Within r²SCAN, the (10$\bar{1}$1) face of NbHfC$_{2}$ [R$\bar{3}$m, #166] (half a plane of Nb termination above C) is found to have a vertical relaxation of surface niobium (negative towards the centre of the slab) of -0.24 angstrom.

LaNaS$_{2}$ [R$\bar{3}$m, #166] was studied in r2SCAN+rVV10, where its effective mass of holes in the a–b plane equals 2.2 m₀ and its hole effective mass along the c axis equals 1.2 m₀.

Within HSE, BiYCsH [P3m1, #156] is found to have an average volume per atom of 39 Å³ per atom.

CdKP [P6$_{3}$/mmc, #194] was studied in r2SCAN50, where its calculated E$_{g}$ equals 3.3 eV.

C$_{6}$H$_{6}$Cl$_{2}$CuN$_{4}$ [P$\bar{1}$, #2] was studied in r2SCAN+rVV10, where its saturation magnetization equals 0.052 T.

Within r2SCAN+U+rVV10, the (10$\bar{1}$1) face of W$_{2}$Rb$_{3}$Cl$_{9}$ [P6$_{3}$/mmc, #194] (Cl termination above Rb, from the bulk band edges) is found to have a VBM depth below vacuum of 5.8 eV.

Within r²SCAN, epsilon-Cu$_{3}$Sb [Pmmn, #59] is found to have a ρ of 8.87 g/cc, an energy relative to the most stable decomposition products of 100 meV per atom, a cohesive energy E$_{c}$ of 3.45 eV atom⁻¹ and a N(E$_{F}$) of 0.26 per eV per atom.

Within r²SCAN, AuPdRhBa$_{6}$ [P$\bar{3}$1c, #163] is found to have a 5p-projected electron count per Ba site in the occupied bands of 6.0, a DOS-weighted average of E − E$_{F}$ over occupied Ba 5p states of -14.17 eV, a 4d-projected electron count per Rh site in the occupied bands of 9.1, a DOS-weighted average of E − E$_{F}$ over occupied Rh 4d states of -1.73 eV, a 4d-projected electron count per Pd site in the occupied bands of 9.7 and a DOS-weighted average of E − E$_{F}$ over occupied Pd 4d states of -2.82 eV.

TaRb$_{3}$H$_{8}$ [C2/c, #15] was studied in r²SCAN, where its E above hull equals 0.0 meV per atom, its cohesive energy E$_{c}$ equals 2.68 eV atom⁻¹, its ρ equals 3.86 g/cc and its formation energy E$_{f}$ calculated with spin–orbit coupling (SOC) equals -0.275 eV atom⁻¹.

Within r²SCAN, MgPdCuAl [F-43m] is found to have an average volume per atom of 14 Å³ per atom.

antiperovskite PdMn$_{3}$N was studied in r²SCAN, where its ρ equals 7.52 g/cc, its energy relative to the most stable decomposition products equals -31 meV per atom, its cohesive energy E$_{c}$ equals 4.26 eV atom⁻¹ and its N(E$_{F}$) equals 0.39 per eV per atom.

Cmcm TiSi2(021) on Fm-3m CdF2(110) was studied in r2SCAN+rVV10, where its shortest distance across the interface equals 1.69 angstrom and its interface dipole potential equals 0.678 eV.